Simulation summary

crystal, symmetry, theory, electric field gradient Vzz at Pd [×10²¹ V/m²], modulus of the palladium nuclear quadrupole coupling e²Qq/h [MHz], highest nuclear quadrupole resonance frequency of palladium [MHz]
orthorhombic PdIr5Mo2, Amm2, DFT-r2SCAN, 1.16, 18.5, 5.53